r2SCAN predicts that YSnF7 (space group P21) (remark: signs depend on the cell's orientation) has an electronic contribution to the electro-optic coefficient r32 of 0.07 pm/V, an electronic contribution to the electro-optic coefficient r22 of -0.10 pm/V, an electronic contribution to the electro-optic coefficient r43 of 0.07 pm/V, an electronic contribution to the electro-optic coefficient r52 of 0.04 pm/V, an electronic contribution to the electro-optic coefficient r12 of 0.02 pm/V and an electronic contribution to the electro-optic coefficient r61 of 0.02 pm/V.
r2SCAN predicts that La3Bi5O12 (space group I-43m) (remark: signs depend on the cell's orientation) has an electronic contribution to the electro-optic coefficient r41 of -0.73 pm/V.
r2SCAN and r2SCAN+rVV10 predicts that Sr2Ca2BiSbO (space group I4mm) (remark: signs depend on the cell's orientation) has an electronic contribution to the electro-optic coefficient r13 of -0.03 pm/V, an electronic contribution to the electro-optic coefficient r51 of -0.03 pm/V and an electronic contribution to the electro-optic coefficient r33 of -0.22 pm/V.
r2SCAN predicts that CuAuAl2O4 (space group P-6m2) (remark: signs depend on the cell's orientation) has an electronic contribution to the electro-optic coefficient r22 of -0.01 pm/V.